First-principles data

formula & space group & functional & result \\
\hline
HfMn4Ga & F-43m & r²SCAN & mean Bader basin volume (Hf) 14.5 Å³; mean Bader basin volume (Mn) 13.7 Å³; mean Bader basin volume (Ga) 16.8 Å³ \\
RbHoO2 & R-3m & r²SCAN & highest mode slope 5.2 cm-1/GPa; highest mode Gruneisen parameter 0.96; least Gruneisen parameter of modes from 50 cm-1 0.92; bulk modulus 90 GPa \\
RbBrF$_{2}$ & P6$_{3}$/mmc & HSE06 & calculated least direct gap 4.60 eV; calculated band gap with spin-orbit coupling 4.45 eV; calculated least direct gap with spin-orbit coupling 4.45 eV \\
La2Ni2SnSiP2 & P4mm & WC & formation energy -0.84 eV/atom \\